Simulation summary

YScNb2O8 [P2] | DFT (r2SCAN) | volume of the unit cell (12 atoms) 144.3 Å³
K3AmSi2O7 [Cmcm] | DFT (r2SCAN) | cell volume V (52 atoms) 841.9 Å³
LuNaSSe [I41md] | PET-MAD-S 1.6 (machine-learned potential) | cell volume (16 atoms) 358.5 Å³
MoIrSi [F-43m] | DFT-PBEsol | cell volume (12 atoms) 195.6 Å³ | volume per atom 16.30 Å³